Computed values

[r2SCAN meta-GGA] SrFe2Ge2 (C2/m): volume of the unit cell = 186.6 Å³, number of atoms in the cell = 10, volume per atom = 18.66 Å³
[r2SCAN meta-GGA] hexagonal TaZn2 (P6_3/mmc): cell volume V (Z = 4) = 174.6 Å³
[r2SCAN+U] trigonal Bi2UO6 (P-3m1): volume of the conventional unit cell (9 atoms) = 125.1 Å³
[r2SCAN+D3(BJ)] TaBiO5 (C2/c): unit cell volume = 466.9 Å³, number of atoms in the cell = 28
[DFT (PBE)] hexagonal Sm3Mg3Ag2In (P-62m): conventional cell volume = 228.2 Å³, number of formula units Z = 1
[MS-PBEl] HfAuNiCu (Pmmm): unit-cell volume = 59.66 Å³, number of atoms in the cell = 4
[r2SCAN meta-GGA] cubic Ti3VO (Pm-3m): unit cell volume (Z = 1) = 68.70 Å³
[r2SCAN meta-GGA] NaLi3Ge2 (Pnma): unit cell volume = 433.4 Å³, number of formula units Z = 4
[r2SCAN meta-GGA] monoclinic Ca2Pd2Cd (C2/c): cell volume (20 atoms) = 453.0 Å³, volume per atom = 22.65 Å³
[SevenNet-0 (machine-learned potential)] monoclinic Sc4ZrO (C2/c): conventional cell volume (Z = 4) = 458.1 Å³
[EAM (force field)] α-Fe: unit cell volume (2 atoms) = 23.54 Å³, volume per atom = 11.77 Å³
[DFT (PBEsol)] FeB-type TiSi: volume of the conventional unit cell = 116.0 Å³, number of atoms in the cell = 8